Simulation summary

The (100) face of Sc₅Ge₂Sb₂ (space group Cmce, orthorhombic) was studied in BEEF-vdW, on RPBE's structures, where its BEEF-vdW oxygen adsorption energy E_ads equals -2.72 eV.